DFT results

Q: What does DFT-HSE06 give for Ca2ScAsO6 in R-3, no. 148?
A: The unit cell volume (hexagonal axes) is 335.4 Å³ and the number of atoms in the cell is 30.

Q: What does PET-OMat-S (machine-learned potential) give for NaAlSe2 in R3m, no. 160?
A: The unit cell volume (hexagonal axes) is 260.7 Å³ and the number of formula units Z is 3.